{"compound": "CeAuGe", "space_group": "P63mc, #186", "system": "biaxial ε∥ = -0.8%, (11-20) plane", "method": "GGA-PBEsol", "(11-20) out-of-plane strain [%]": 0.677}
{"compound": "AlB2N3", "space_group": "P3m1, #156", "system": "biaxial ε∥ = +1%, (11-20) plane", "method": "r2SCAN meta-GGA", "(11-20) out-of-plane strain [%]": -0.449}